Simulation summary

[r2SCAN+U+rVV10] NaTiI4 (P2/m): m_h* (∥ layers) = 3.1 m_0, DOS effective mass m*_DOS (holes) = 5.2 m_0, effective density of states at the valence band edge at 300 K = 3e+20 cm⁻³, spacing between the uppermost valence band and the next one of like spin = 0.00 eV, magnitude of the VBM offset between spin channels = 0.03 eV